Computed values

formula	symmetry	functional	result
AuRuO3	Pmmm, no. 47	PBEsol+DMFT	electronic heat capacity coefficient γ 5.840 mJ/(mol K²)
PdYSi3	P2/m, no. 10	r2SCAN	energy above hull 42 meV/atom; cohesive energy 5.12 eV/atom; states at Fermi level 0.21 per eV per atom; unenhanced Sommerfeld coefficient 2.50 mJ/(mol K²); density 5.21 g/cm³
InAg2Mg8	Imm2, no. 44	r2SCAN	energy above hull 34 meV/atom; cohesive energy 2.08 eV/atom; states at Fermi level 0.30 per eV per atom; unenhanced Sommerfeld coefficient 7.9 mJ/(mol K²); density 3.76 g/cm³
SnZn3Pt4Ba2	P-4m2, no. 115	r2SCAN	energy above hull 75 meV/atom; cohesive energy 4.16 eV/atom; states at Fermi level 0.43 per eV per atom; unenhanced Sommerfeld coefficient 10.1 mJ/(mol K²); density 10.56 g/cm³; formation energy with spin-orbit coupling -0.684 eV/atom